At the r2SCAN+rVV10 level, I-42d MgSiAs2(001) on I4/mmm Ba4As2O(001) shows a work of separation of 1.02 J/m², a shortest distance across of 2.42 Å and an interface dipole of 1.16 eV.

At the r2SCAN level, the 155Gd Mössbauer spectrum of Gd2YIrAu2In3 in Amm2 shows an isomer shift against a source in SmPd3 (Gd) of 0.37 mm/s, a quadrupole coupling (Gd) of 1.15 mm/s, a field gradient Vzz (Gd) of 2.62 ×10²¹ V/m² and a field gradient's asymmetry (Gd) of 0.86.